Computed values

* Na2Mg2WO6 [No. 12]: r2SCAN meta-GGA E_f -2.50 eV atom⁻¹
* Cs4Ti3S14 [C2/c]: r²SCAN+rVV10 compression modulus 22 GPa
* Cu2GaAlTe4 [No. 121], for T = 300 K: r²SCAN+rVV10 κ_lat (a axis) 13 W m⁻¹ K⁻¹, lattice thermal conductivity along the b axis 13 W m⁻¹ K⁻¹, LTC along the c-axis 11 W m⁻¹ K⁻¹
* TlCu4S3 [No. 123]: r2SCAN meta-GGA ρλ product along the least favorable axis 81.3 ×10⁻¹⁶ Ω m²